With r2SCAN+rVV10, we obtain for amorphous Si56La30Mg8K6 oxide (remark: a learned potential made the glass) a ρ of 3.81 g cm⁻³.

Calculations on LaPd2BiAs (P4/nmm) with r²SCAN yield a bare conduction-electron plasma energy Ep of 3.78 eV, a lowest bare plasma energy over all polarisations of 2.61 eV, an energy of the lowest-lying plasmon of 11.55 eV, a solar absorptance of an opaque sample of 45 %, a T_vis of a 10 nm film of 27 % and a spectral width of the indefinite-permittivity range of 0.00 eV.

Calculations on Rb3BaMn2F9 (P-3m1) with HSE06 yield a largest sphere-integrated Mn moment magnitude of 4.23 Bohr magnetons.

Calculations on Rh2Te (P-62m) with r²SCAN yield an average Bader volume per Rh atom of 16.2 Å^3 and an average Bader volume per Te atom of 17.6 Å^3.

Calculations on Na4MgS6C6N6 (P-31c) with r2SCAN shifted to the HSE06 gap yield a refractive index n (λ → ∞) of 1.79, an electronic contribution to the dielectric constant of 3.22, a real part of the complex refractive index at 589 nm of 1.84, a birefringence in the long-wavelength limit of 0.271, a birefringence value (Δn) at λ = 589 nm of 0.301 and an Abbe no. of 24.

Calculations on valence-band holes in SnIn2ZnSb4 (I-42m) with r2SCAN+SOC (remark: The undoped crystal's own electrons and holes change the coefficient by 10 μV/K or more up to 10¹⁹ per cm³ at 300 K, up to 10¹⁹ at 600 K and up to 10²⁰ at 900 K, and the second set's often at heavier doping and lower temperature too. Those values, of which some even have their sign reversed, hang on the gap, and on giving electrons and holes the same relaxation time. r2SCAN usually makes a gap too narrow. HSE06 gives these bands a gap of 0.22 eV) yield a Seebeck coefficient (1e+18 cm⁻³ doping, 600 K) of -75 μV/K, a Seebeck coefficient (1e+19 cm⁻³ doping, 600 K) of 121 μV/K and a Seebeck coefficient (1e+20 cm⁻³ doping, 600 K) of 128 μV/K.

With r²SCAN, we obtain for Y2MgPtO6 (R3) a V/N of 11.9 A^3/atom.

With r2SCAN+U and HSE06, we obtain for ZnFeCrO4 (Imma) a highest infrared-active longitudinal optical mode frequency of 676 cm⁻¹.

Calculations on Al(100)/MoP2(010) with r2SCAN+rVV10 yield an interface separation energy of 1.60 J/m², a shortest distance across the interface of 2.36 Å and a contact potential difference of -0.64 eV.

With PBEsol+DMFT at 600 K with a fixed double counting, we obtain for CrSi (P213) (double counting: fixed, bands: pbesol, kelvin: 600) a percentage of magnetic-ion-derived states at the poorer edge of the DMFT gap Eg, reported as 0 if Eg is zero or set by a wide band of 0.00 %.

With r²SCAN, we obtain for ordered Li2Se0.8S0.2 (R-3m) an average Bader volume per Li atom of 3.7 Å^3, an average Bader volume per Se atom of 45.4 Å^3 and an average Bader volume per S atom of 41.9 Å^3.

With r²SCAN, we obtain for ZrRuTe (F-43m) (+2.4% uniaxial strain along [111]) a frequency of the lowest Γ-point optical mode (negative values denote imaginary frequencies) of 170.5 cm⁻¹.